Simulation summary

Task: estimate the r2SCAN+rVV10 result for C10H10F6N2PPd (P-1).
Answer: electron density-of-states effective mass 10 m0, effective conduction band density of states (300 K) 8.5e+20 per cm³, energy difference between the first and second conduction bands 1.30 eV, valence-band hole effective mass 5.0 m0, effective hole mass for density of states calculations 8.7 m0 and VB effective density of states at 300 K 6.5e+20 per cm³